Within HSE06 hybrid DFT, BaAg3Pb (space group Fmm2) is found to have a unit cell volume (Z = 4) of 553.0 Å³ and a volume per atom of 27.65 Å³.

Within TM, MnFePtGa (space group F-43m) is found to have a unit cell volume (16 atoms) of 206.6 Å³.

MgHg4Se4Te (space group I-4m2) was studied in HISS+SOC, where its unit cell volume equals 582.1 Å³ and its number of atoms in the cell equals 20.

Within PET-MAD-S 1.6+D3(BJ) (machine-learned potential), W2S3Se (space group R3m) is found to have a unit cell volume (hexagonal axes) of 666.5 Å³, a number of formula units Z of 6 and a volume per atom of 18.52 Å³.

Within MACE-MPA-0 (machine-learned potential), ordered Mg0.8Cd0.2Te (space group R3m) is found to have a unit cell volume (hexagonal axes) of 1044 Å³, a number of atoms in the cell of 30 and a volume per atom of 34.79 Å³.

Within r2SCAN+rVV10, LaSn (space group Cmcm) is found to have a unit cell volume (Z = 4) of 254.6 Å³.

CuFeO(PO4) (space group Pnma) was studied in r2SCAN+U, where its unit cell volume (32 atoms) equals 348.2 Å³.

GeHf2O6 (space group C222) was studied in GGA-PBE, where its unit cell volume (18 atoms) equals 406.7 Å³.

MoW3 (space group Fm-3m) was studied in GGA-PBE, where its unit cell volume equals 257.0 Å³, its number of formula units Z equals 4 and its volume per atom equals 16.06 Å³.

Ti4RuCu3 (space group Pmm2) was studied in GGA-PBEsol, where its unit cell volume equals 112.0 Å³ and its number of formula units Z equals 1.

Within MACE-MPA-0 (machine-learned potential), K4SbTaO6 (space group P3) is found to have a unit cell volume of 214.9 Å³ and a number of atoms in the cell of 12.

BN (space group P-6m2) was studied in DFT-LDA, where its unit cell volume equals 33.62 Å³ and its number of atoms in the cell equals 4.

Cu2InAlSe4 (space group Aem2) was studied in GGA-PBEsol, where its unit cell volume equals 729.4 Å³, its number of formula units Z equals 4 and its volume per atom equals 22.79 Å³.

LaMg2Ag4 (space group I4/mmm) was studied in r2SCAN meta-GGA, where its unit cell volume equals 291.6 Å³ and its number of atoms in the cell equals 14.

Ho3Hf2B10 (space group P6/mmm) was studied in GGA-PBE, where its unit cell volume equals 165.8 Å³ and its number of atoms in the cell equals 15.

Na2AlI3 (space group Immm) was studied in DFT-LDA, where its unit cell volume (Z = 2) equals 385.1 Å³.